Calculated properties

With r2SCAN + spin-orbit coupling, we obtain for electron carriers in Pt3Sb (I4/mmm) (remark: The undoped crystal's own electrons and holes change the coefficient by 10 μV/K or more up to 10²¹ per cm³ at 300 K, up to 10²¹ at 600 K and up to 10²¹ at 900 K, and the second set's often at heavier doping and lower temperature too. Those values hang on the overlap, and on giving electrons and holes the same relaxation time. HSE06 gives these bands no gap) a Seebeck coefficient at 900 K (doping 1e+18 per cm³) of -7 μV/K, a Seebeck coefficient at 900 K (doping 1e+19 per cm³) of -7 μV/K and a Seebeck coefficient at 900 K (doping 1e+21 per cm³) of -15 μV/K.

With HSE06 + spin-orbit coupling, we obtain for p-type carriers in Sr3B2S6 (C2/c) a Seebeck coefficient at 900 K (doping 1e+18 per cm³) of 729 μV/K, a Seebeck coefficient at 900 K (doping 1e+19 per cm³) of 530 μV/K, a Seebeck coefficient at 900 K (doping 1e+20 per cm³) of 332 μV/K and a Seebeck coefficient at 900 K (doping 1e+21 per cm³) of 136 μV/K.

With r2SCAN + spin-orbit coupling, we obtain for electrons in YbCuBi (P63mc) (remark: The undoped crystal's own electrons and holes change the coefficient by 10 μV/K or more up to 10²¹ per cm³ at 300 K, up to 10²¹ at 600 K and up to 10²¹ at 900 K, and the second set's often at heavier doping and lower temperature too. Those values hang on the overlap, and on giving electrons and holes the same relaxation time. r2SCAN can close a real gap. HSE06 gives these bands no gap) a Seebeck coefficient at 900 K (doping 1e+18 per cm³) of -73 μV/K, a Seebeck coefficient at 900 K (doping 1e+19 per cm³) of -73 μV/K, a Seebeck coefficient at 900 K (doping 1e+20 per cm³) of -72 μV/K and a Seebeck coefficient at 900 K (doping 1e+21 per cm³) of -65 μV/K.

With r2SCAN + spin-orbit coupling, we obtain for p-type carriers in Li5ReN4 (Pmmn) a Seebeck coefficient at 900 K (doping 1e+18 per cm³) of 827 μV/K, a Seebeck coefficient at 900 K (doping 1e+19 per cm³) of 629 μV/K, a Seebeck coefficient at 900 K (doping 1e+20 per cm³) of 430 μV/K and a Seebeck coefficient at 900 K (doping 1e+21 per cm³) of 235 μV/K.